Simulation summary

tetragonal Pd7BiP2 (I4/mmm) was studied in DFT (r2SCAN), where its electron occupation of the 4d subshell per palladium atom equals 9.2, its band center ε_4d − E_F of occupied Pd states equals -3.40 eV, its electron occupation of the 6s subshell per bismuth atom equals 1.8, its band center ε_6s − E_F of occupied Bi states equals -11.22 eV, its electron occupation of the 6p subshell per bismuth atom equals 3.1 and its band center ε_6p − E_F of occupied Bi states equals -4.21 eV. Within r²SCAN+rVV10, hexagonal Cs3In2Br9 (P63/mmc) is found to have a per-axis rms displacement of Cs atoms from equilibrium at 0 K of 0.054 angstrom, a per-axis rms displacement of In atoms from equilibrium at 0 K of 0.044 angstrom and a per-axis rms displacement of Br atoms from equilibrium at 0 K of 0.055 angstrom. Rh4CuAl5 (P-6m2) (on the lattice of Ag4CuAl5) was studied in DFT (r2SCAN), where its theoretical VBM–CBM gap equals 0.00 eV. Within r²SCAN+U, Sr3Co2TiO9 (C2) is found to have a d ln M/d ln V of 0.26 and a bulk modulus (K) of 134 GPa. Within PET-OMAD-S (machine-learned potential), the neutral point defect Ga_In (site 2 of 3) in monoclinic In3GaAl2P6 (Pm) (24-atom supercell, referenced to the pure elements) is found to have a ΔE_f of -0.37 eV. La2CuZnAl6 (P4mm) was studied in DFT (r2SCAN), where its C11 equals 152 GPa, its C12 equals 31.0 GPa, its C13 equals 62.6 GPa, its C33 equals 124 GPa, its C44 equals 69.8 GPa and its C66 equals 58.5 GPa. tetragonal Tl5Te2Cl (I4/mcm) was studied in r²SCAN+rVV10, where its cell volume per atom equals 32.0 A^3/atom. Within DFT (r2SCAN), the (001) surface plane of tetragonal Sc4GeS3 (I4/mmm) (terminated by Sc2S2 over Sc2GeS) is found to have a work function Φ of 2.67 eV. trigonal ordered Zn0.5Cd0.5HOCl (P3m1) was studied in r²SCAN+D4, where its cell volume per atom equals 13.7 A^3/atom. monoclinic C15H16N2OS (P21) was studied in r²SCAN+rVV10, where its energy above the hull (EAH) equals 216 meV/atom, its crystal binding energy relative to isolated atoms equals 4.86 eV atom⁻¹ and its theoretical density equals 1.40 g/cc. CrCmO3 (Pnma) was studied in r²SCAN+U, where its spacing between the uppermost valence band and the next one of like spin equals 0.00 eV. Within r²SCAN shifted to the HSE06 gap, trigonal AlMoSbO6 (P-31c) is found to have an index of refraction at 589 nm for light polarized perpendicular to the c-axis of 2.34 and a refractive index for 589 nm light polarised parallel to the c-axis of 2.29.